Simulation summary

## Y3IrPt2Sn3 (space group P-62m), (11-21) surface
PET-MAD results
E_ads(CH4, molecular) (MLIP energies and geometries): -0.32 eV
CH4 dissociation final-state energy E_FS (adjacent fragments, ML potential energies and geometries): -0.29 eV